Computed values

MgMnTeSe (space group Pmm2)
functional: PET-OMat-S+D3(BJ) (machine-learned potential)
volume of the unit cell (4 atoms): 112.6 Å³

trigonal Ag₂CeN₂ (space group P3̄m1)
functional: r²SCAN
unit-cell volume (Z = 1): 75.58 Å³
volume per atom: 15.12 Å³

monoclinic LaVO₄ (lanthanum orthovanadate) (space group P2₁/c)
functional: r²SCAN
unit-cell volume (24 atoms): 334.3 Å³

orthorhombic KBaI₂Br (space group Cmcm)
functional: r2SCAN+rVV10
unit-cell volume: 864.8 Å³
number of formula units Z: 4

rhombohedral MnPt₃O₈ (space group R3̄m)
functional: rev-vdW-DF2
cell volume V (hexagonal axes, 36 atoms): 426.2 Å³

rhombohedral SrNi₃VO₈ (space group R3̄m)
functional: PBE+U
unit cell volume (hexagonal axes, 39 atoms): 513.2 Å³

Cd2SnO4 (space group Pbam)
functional: r2SCANh
cell volume V: 175.8 Å³
number of atoms in the cell: 14
volume per atom: 12.56 Å³

monoclinic NaSbS (space group P2₁/m)
functional: MACE-MPA-0 (machine-learned potential)
cell volume (Z = 2): 178.0 Å³

monoclinic GdO(OH) (gadolinium oxide hydroxide) (space group P2₁)
functional: r2SCAN+rVV10
cell volume: 91.52 Å³
number of formula units Z: 2

CaSn2ZnO4 (space group P4mm)
functional: rev-vdW-DF2
conventional cell volume: 122.0 Å³
number of atoms in the cell: 8

In2AlPSb2 (space group I-4m2)
functional: r²SCAN
cell volume: 359.6 Å³
number of formula units Z: 2

HgTe (space group F-43m)
functional: Stillinger-Weber (force field)
unit cell volume: 269.6 Å³
number of formula units Z: 4